When CrGaF₆ [P-3, no. 147] is calculated with PBEsol+U, the total magnetic moment per atom is 0.37 μB per atom.

We ran HSE06 hybrid DFT on Ti₂CrCN₂ [Immm, no. 71] and found that its total magnetic moment per atom is 0.41 μB per atom.

When Gd₂Zr₂O₇ pyrochlore is calculated with HSE06 hybrid DFT, the total magnetic moment per atom is 0.00 μB per atom.

When Zr₅NbFe₄ [P4/mmm, no. 123] is calculated with r2SCAN meta-GGA, the total magnetic moment per atom is 0.00 μB per atom.